Computed values

Crystal; Symmetry; Method; Result
GaB3As3Sb; P3m1; B3LYP; cell volume (8 atoms) 140.2 Å³
Al5GaN6; P31m; SevenNet-l3i5+D3(BJ) (machine-learned potential); "cell volume 127.0 Å³; number of atoms in the cell 12"
Sn6SiO8; F-43m; HISS; cell volume (Z = 4) 1101 Å³
LiCo3O4; Cmmm; r2SCAN+U; cell volume (Z = 2) 148.5 Å³
Pt7Au; Fm-3m; EAM (force field); "cell volume (32 atoms) 489.2 Å³; volume per atom 15.29 Å³"
CaVAs2O7; P21/c; r2SCAN+U; "cell volume (Z = 4) 612.9 Å³; volume per atom 13.93 Å³"
CsMnO3; Pbcm; DFT (r2SCAN); cell volume (Z = 4) 377.8 Å³
CuAgHgSnSe4; I-4; HSE12; cell volume (16 atoms) 422.4 Å³
Sn3TeS3Se2; P3m1; r2SCAN+D3(BJ); cell volume (9 atoms) 230.4 Å³
Mg3MoN4; I-42m; DFT (r2SCAN); "cell volume 205.6 Å³; number of atoms in the cell 16"
Tm2O2S; P-3m1; DFT-PBEsol; "cell volume (Z = 1) 77.07 Å³; volume per atom 15.41 Å³"
SnGeS3Se; C2/m; DFT-PBEsol; "cell volume 528.7 Å³; number of atoms in the cell 24"
B2 AgZn; -; DFT (r2SCAN); "cell volume 31.05 Å³; number of formula units Z 1"
SbScO3; R3m; MACE-MPA-0 (machine-learned potential); "cell volume (hexagonal axes) 231.1 Å³; number of formula units Z 3"
KLiMgSe2; I-4m2; DFT (LDA); "cell volume (Z = 2) 232.0 Å³; volume per atom 23.20 Å³"
Cs5F4Br; C2/m; AM05; cell volume (20 atoms) 633.9 Å³
InCuHfSe3; Cmcm; DFT (r2SCAN); "cell volume (Z = 4) 558.0 Å³; volume per atom 23.25 Å³"
ZrBi2H; R3m; optB86b-vdW; cell volume (hexagonal axes, Z = 3) 268.1 Å³
Ni2SbO3; P-1; r2SCAN+U; cell volume (12 atoms) 165.2 Å³
Pd2In; Pnma; DFT (r2SCAN); "cell volume 198.2 Å³; number of atoms in the cell 12; volume per atom 16.52 Å³"
BaNiTe3; Pm-3m; DFT (r2SCAN); "cell volume 145.7 Å³; number of formula units Z 1; volume per atom 29.14 Å³"
BaPb4WO8; P-4n2; DFT (r2SCAN); cell volume (28 atoms) 560.0 Å³
LuBO3; R3; DFT (r2SCAN); "cell volume (hexagonal axes, 30 atoms) 367.8 Å³; volume per atom 12.26 Å³"
TaCo2Cu; Immm; PET-OMat-S (machine-learned potential); cell volume (8 atoms) 99.87 Å³